First-principles data

At the r²SCAN+rVV10 level, ZnNi₂MoP₃ (space group P2₁/m) shows a magnetic moment of 0.00 μB per formula unit.

At the r²SCAN+rVV10 level, SnNi₂O₄ (space group Fd3̄m) (remark: not the ground state) shows a magnetic moment of 4.00 μB per formula unit.

At the r²SCAN+rVV10 level, MgCu₂SiTe₄ (space group I4̄2m) shows a magnetic moment of 0.00 μB per formula unit.

At the r²SCAN+rVV10 level, BaNbS3 (space group P63/mmc) shows a magnetic moment of 0.00 μB per formula unit.

At the r2SCAN level, Hf₃ScN₅ (space group Cm) shows a magnetic moment of 0.00 μB per formula unit.

According to r2SCAN, MoW₄C₅ (space group C2) has a magnetic moment of 0.00 μB per formula unit.

According to r²SCAN+U, NiLu₂GeO₆ (space group R3̄) has a magnetic moment of 0.00 μB per formula unit.

According to r²SCAN+rVV10, Li2BaSb2 (space group I4/mmm) has a magnetic moment of 0.00 μB per formula unit.

According to r²SCAN+rVV10, Rb6Po2S (space group Pnma) has a magnetic moment of 0.00 μB per formula unit.

At the BEEF-vdW level, Ce3Al (space group P63/mmc) shows a magnetic moment of 3.49 μB per formula unit.

At the r²SCAN+rVV10 level, K2TaNCl4 (space group P4mm) shows a magnetic moment of 0.00 μB per formula unit.

At the r²SCAN+rVV10 level, CaThSi3 (space group Cmmm) shows a magnetic moment of 0.00 μB per formula unit.